Within MACE-MPA-0 (machine-learned potential), tetragonal Ti4MnAg3 in P4/mmm is found to have a volume of the conventional unit cell (8 atoms) of 130.9 Å³ and a volume per atom of 16.36 Å³.
Within DFT (PBEsol), monoclinic UPb2TeO8 in P2_1/c is found to have a unit cell volume of 354.2 Å³ and a number of atoms in the cell of 24.